Calculations on Sc6PdSn2 (P-62m) with DFT (r2SCAN) yield a volume per atom of 22.7 Å^3/atom.

With DFT (r2SCAN), we obtain for La2Zn4In3Al (P-4m2) a CIELAB lightness of 80, an a* of 2, a color parameter b* of 0.00 and a CIELAB chroma of 2.